aragonite CaCO3 (Pnma) by r²SCAN → total spin moment per formula unit 0.00 μB
Lu2Sn2O7 (Fd-3m) by r²SCAN → total spin moment per formula unit 0.00 μB
FeCo2Ni (P4/mmm) by LDA → total spin moment per formula unit 6.09 μB
Cu2RuO4 (P2/m) by r²SCAN → total spin moment per formula unit 0.00 μB
CaMo3P (P4/nmm) by r²SCAN → total spin moment per formula unit 0.00 μB
vacancy-ordered double perovskite rubidium hexabromostannate (Fm-3m) by r²SCAN → total spin moment per formula unit 0.00 μB
Cd3PCl3 (Pm) by r²SCAN → total spin moment per formula unit 0.00 μB
Pd4As3Te2 (R3m) by r²SCAN → total spin moment per formula unit 0.00 μB
perovskite rubidium cobalt fluoride by GGA-PBE (remark: in its own antiferromagnetic order) → total spin moment per formula unit 0.00 μB
Th2S3 (thorium sesquisulfide) (Pnma) by MS2 → total spin moment per formula unit 0.00 μB
MnSc7Cl12 (R-3) by r²SCAN → total spin moment per formula unit 2.0 μB
Po(NS)(NS2)7(AsF6)8 (Cm) by rev-vdW-DF2 → total spin moment per formula unit 0.00 μB
Ba2AuInO4 (P4/mmm) by r²SCAN → total spin moment per formula unit 0.00 μB
TaPt6Sb (P2_1/m) by r²SCAN → total spin moment per formula unit 0.00 μB
Co3Pt2Fe3 (R-3m) by v2-sregTM → total spin moment per formula unit 15.07 μB
CsBaF3 (R-3) by r²SCAN → total spin moment per formula unit 0.00 μB
KNaTl2Cl6 (R3) by r2SCAN+rVV10 → total spin moment per formula unit 0.00 μB
Ca7BeV4O12 (P3m1) by HSE (remark: the magnetic order is undecided) → total spin moment per formula unit 0.00 μB
Sr3AsCl3 (Pm-3m) by HSEsol → total spin moment per formula unit 0.00 μB
chalcopyrite silver indium sulfide by r²SCAN → total spin moment per formula unit 0.00 μB
Ni5Sb(PO4)6 (R3) by r2SCAN+U → total spin moment per formula unit 0.00 μB
TlGaSe2 (thallium gallium diselenide) (P4_12_12) by r2SCAN+rVV10 → total spin moment per formula unit 0.00 μB
BaSnS3 (Pnma) by HSE06+D3 → total spin moment per formula unit 0.00 μB
KAlS2 (I-42d) by HSEsol → total spin moment per formula unit 0.00 μB